## tetragonal Mg<sub>4</sub>S<sub>2</sub>SeTe (space group P-4m2)
DFT-PBEsol results
energy of formation: -1.19 eV/atom

## LaCaSi4 (space group P6/mmm)
DFT-HSE06 results
remark: doubtful: it includes the strain energy of another functional's geometry
energy of formation: -0.45 eV/atom

## monoclinic Sb<sub>2</sub>CrS<sub>6</sub> (space group C2/m), isolated sheet, 1 layer
DFT (LDA) results
remark: doubtful: it includes the strain energy of another functional's geometry
energy of formation: -0.37 eV/atom

## monoclinic Co<sub>2</sub>Au<sub>2</sub>Se<sub>5</sub> (space group C2/m)
r²SCAN+rVV10 results
energy of formation: -0.17 eV/atom

## CuO2Br (space group R-3m)
DFT-PBEsol results
remark: doubtful
energy of formation: -0.30 eV/atom

## Cr3Si-type V<sub>3</sub>Ge
optB88-vdW results
energy of formation: -0.31 eV/atom
observed: formation enthalpy -141.2 kJ/mol (cubic, 298 K)

## orthorhombic CsHgTe (space group Immm)
r²SCAN+rVV10 results
energy of formation: -0.78 eV/atom

## IrPtNi2Al4 (space group R-3m)
AM05 results
energy of formation: -0.81 eV/atom

## tetragonal K<sub>2</sub>SeCl<sub>2</sub>Br<sub>4</sub> (space group I4/m)
WC results
remark: doubtful: it includes the strain energy of another functional's geometry
energy of formation: -1.14 eV/atom

## monoclinic Ba<sub>3</sub>Au<sub>4</sub>In<sub>7</sub> (space group C2/m)
DFT-r2SCAN results
energy of formation: -0.60 eV/atom

## HfZr5AuSn (space group Pmm2)
PET-OMat-S (machine-learned potential) results
energy of formation: -0.37 eV/atom

## tetragonal VBO<sub>4</sub> (space group I4<sub>1</sub>/amd)
DFT-HSE06 results
energy of formation: -2.17 eV/atom

## monoclinic KNaThCl<sub>6</sub> (space group Cm)
DFT-PBEsol results
energy of formation: -2.06 eV/atom

## Mn6N (space group C2/m)
DFT-r2SCAN results
energy of formation: -0.21 eV/atom

## tetragonal Ta<sub>3</sub>W<sub>4</sub>Mo (space group P4/mmm)
DFT-r2SCAN results
energy of formation: -0.10 eV/atom

## tetragonal Ca<sub>2</sub>InBi<sub>4</sub> (space group I4/mmm)
r²SCAN+rVV10 results
energy of formation: -0.50 eV/atom

## orthorhombic MgScTiS<sub>4</sub> (space group Imma)
DFT-r2SCAN results
energy of formation: -1.81 eV/atom

## tetragonal germanium disulfide (GeS<sub>2</sub>) (space group P-42c)
DFT-HSE06 results
energy of formation: -0.38 eV/atom
observed: GeS2 (phase not stated): formation enthalpy -125.4 kJ/mol, or -0.4332 eV/atom (298 K)

## hexagonal Zr<sub>4</sub>AuGaN<sub>2</sub> (space group P-6m2)
DFT-HSE06 results
energy of formation: -1.21 eV/atom

## FrCu3SeS (space group P3m1)
r²SCAN+rVV10 results
energy of formation: -0.51 eV/atom

## orthorhombic BeCd<sub>4</sub>SeTe<sub>4</sub> (space group Imm2)
DFT-r2SCAN results
energy of formation: -0.54 eV/atom

## trigonal ordered InTe<sub>0.5</sub>Se<sub>0.5</sub> (space group P3m1)
PET-OMat-S+D3(BJ) (machine-learned potential) results
energy of formation: -0.37 eV/atom

## Mn3Co4Ge2 (space group P-3m1)
DFT-PBEsol results
energy of formation: -0.17 eV/atom

## hexagonal La<sub>12</sub>Ru<sub>36</sub>Si<sub>23</sub>N (space group P-6m2)
DFT-r2SCAN results
energy of formation: -0.65 eV/atom

## Ni6SiSb (space group P4/mmm)
DFT-HSE06 results
energy of formation: -0.27 eV/atom

## rhombohedral magnesium cyanamide (MgCN<sub>2</sub>) (space group R-3m)
vdW-DF2 results
energy of formation: -0.92 eV/atom
observed: formation enthalpy -61 kcal/mol (298 K)

## tetragonal Rb<sub>3</sub>FeO<sub>4</sub> (space group I4/mmm)
DFT (LDA) results
remark: doubtful: it includes the strain energy of another functional's geometry
energy of formation: -1.53 eV/atom

## Ba4Fe3MoO12 (space group P4/mmm)
r²SCAN+U results
energy of formation: -2.42 eV/atom

## D019 Zr<sub>3</sub>Al
DFT-HSE06 results
energy of formation: -0.30 eV/atom

## Lu3O (space group P63/mcm)
DFT-r2SCAN results
energy of formation: -1.51 eV/atom

## monoclinic Lu<sub>2</sub>SSe<sub>2</sub> (space group C2)
DFT-r2SCAN results
energy of formation: -2.16 eV/atom

## monoclinic aluminum niobate (AlNbO<sub>4</sub>) (space group P2/c)
r²SCAN+D3(BJ)-ATM results
energy of formation: -3.10 eV/atom